DFT results

At the DFT-r2SCAN level, BaMnRuP2 (barium manganese ruthenium phosphide) (No. 119) shows a magnetic moment of 2.29 μB per formula unit.
At the DFT-r2SCAN level, HfFe5 (F-43m) shows a magnetic moment of 11.72 μB per formula unit.
At the DFT-r2SCAN level, SrCd4Sn2 (Cmmm) shows a magnetic moment of 0.00 μB per formula unit.
At the r2SCAN+rVV10 level, AlHSe (No. 156) shows a magnetic moment of 0.00 μB per formula unit.
According to DFT-r2SCAN, the Ir-Co compound IrCo5 (No. 8) (remark: another spin order may be lower) has a magnetic moment of 9.19 μB per formula unit.
At the DFT-r2SCAN level, NaBiO3 (R-3c) shows a magnetic moment of 0.00 μB per formula unit.
According to r2SCAN+rVV10, MoMn3AlAs4 (molybdenum manganese aluminum arsenide) (No. 6) (remark: the magnetic order is undecided) has a magnetic moment of 10.83 μB per formula unit.
According to DFT-PBEsol, Fe2V4O13 (iron tetrapolyvanadate) (No. 2) has a magnetic moment of 0.00 μB per formula unit.